Calculated properties

crystal  space group  method  remark  Pugh's ratio B/G  longitudinal sound velocity [km s⁻¹]  shear wave velocity [km s⁻¹]  average sound velocity [km s⁻¹]  Debye temp. [K]  κph,min [W/m-K]
Hf2SnB  P63/mmc  r²SCAN  metallic, and in good metals electrons carry most of the heat  1.40  4.70  2.84  3.14  353  0.82
ZnRu3Y2  R-3m  r²SCAN  metallic, and in good metals electrons carry most of the heat  3.32  4.86  2.25  2.54  289  0.76
Pd5Sc  P-62m  r²SCAN  metallic, and in good metals electrons carry most of the heat  3.23  4.77  2.23  2.51  300  0.83
Ag3ZnCr8Se16  R3m  r²SCAN  metallic, and in good metals electrons carry most of the heat  3.70  4.18  1.86  2.10  225  0.57
RuMn3Sc2  C2/m  r²SCAN  metallic, and in good metals electrons carry most of the heat  1.80  5.26  2.97  3.30  388  0.97
FeScC2  P4/nmm  r²SCAN  metallic, and in good metals electrons carry most of the heat  1.80  7.82  4.42  4.91  671  1.9
spherocobaltite (CoCO3)  -  r2SCAN+U  -  2.18  7.15  3.82  4.27  602  1.9
Zn2Y5Sb  I4/mcm  r²SCAN  metallic, and in good metals electrons carry most of the heat  1.72  4.42  2.53  2.81  282  0.60
Ga2RhY2  C2/m  r²SCAN  metallic, and in good metals electrons carry most of the heat  2.09  4.67  2.53  2.82  304  0.71
CrMgLa2O6  P-1  r2SCAN+U  -  2.22  6.46  3.42  3.83  501  1.4
PdSr4  I4/mmm  r2SCAN+rVV10  metallic, and in good metals electrons carry most of the heat  1.53  3.04  1.80  1.99  166  0.29
InAgGeSe4  I-4  r2SCAN+rVV10  -  2.47  3.07  1.58  1.76  174  0.38